At the r²SCAN level, CaAu4ZnAl2 [R-3m] shows a mean Bader effective charge QB of Ca of 1.46 e, a mean Bader effective charge QB of Au of -1.36 e, a mean Bader effective charge QB of Zn of 0.63 e and a mean Bader effective charge QB of Al of 1.68 e.

At the r²SCAN+rVV10 level, CuK2Te2 [C2/m, no. 12] shows a copper electric field gradient (Vzz) of 3.05 ×10²¹ V/m², an EFG asymmetry (Cu) of 0.13, a modulus of the copper nuclear quadrupole coupling e²Qq/h of 16.2 MHz and a highest nuclear quadrupole resonance frequency of copper of 8.14 MHz.

At the GGA-PBEsol level, BeCdGeO2S2 [C2, no. 5] shows a formation energy of -1.2 eV per atom.

At the HSE level, Ag2Pd14Te9 [I4/m, no. 87] shows a calculated bandgap energy of 0.0 eV.

According to HISS, the (0001) surface plane of ruthenium [R-3m, no. 166] (film thickness 10.7 Å) has a DOS near EF (about ±0.2 eV) of 0.812 states/eV per atom.

According to r²SCAN, Ru2SiZr [Cmcm, no. 63] has a 4d-projected electron count per Ru site in the occupied bands of 7.4, a centroid of the occupied Ru 4d PDOS (EF = 0) of -2.72 eV, a 4d-projected electron count per Zr site in the occupied bands of 2.9, a centroid of the occupied Zr 4d PDOS (EF = 0) of -2.69 eV, a 3p-projected electron count per Si site in the occupied bands of 2.7 and a centroid of the occupied Si 3p PDOS (EF = 0) of -4.26 eV.

At the r²SCAN+rVV10 level, CaPdSn [Pnma, no. 62] shows a magnetic moment of 0.0 Bohr magnetons per atom.

According to PET-OMat-S (machine-learned potential), O8Ta2TiW [Cm, no. 8] has a frequency of the lowest Γ-point optical mode (negative values denote imaginary frequencies) of 76.90 cm⁻¹.

At the r²SCAN level, CaCu2O2 [I41/amd] shows a volume of 13 Å3/atom.

At the r²SCAN level, NOSb [Cc, no. 9] (under biaxial strain of +1% in the (001) plane, other dimensions fixed) shows a strain energy of 0.671 meV/atom and an average in-plane stress (tensile positive) of 0.530 GPa.

According to r²SCAN, BIr2 [Fdd2, no. 43] has a boron electric field gradient (Vzz) of -0.52 ×10²¹ V/m², an EFG asymmetry (B) of 0.60, a modulus of the boron nuclear quadrupole coupling e²Qq/h of 0.506 MHz and a highest nuclear quadrupole resonance frequency of boron of 0.268 MHz.

According to PET-OMAD-S (machine-learned potential), RhSiTi [P63/mmc, no. 194] has a bulk modulus B0 of 187 GPa.